{"formula": "LaMg2InGa", "sg": "I4mm", "xc": "r²SCAN", "mean Bader charge (La) [e]": 1.41, "mean Bader charge (Mg) [e]": 1.39, "mean Bader charge (In) [e]": -2.01, "mean Bader charge (Ga) [e]": -2.18}
{"formula": "Co2Al2Si", "sg": "P-3m1", "xc": "r²SCAN", "mean Bader charge (Co) [e]": -1.94, "mean Bader charge (Al) [e]": 1.90, "mean Bader charge (Si) [e]": 0.09}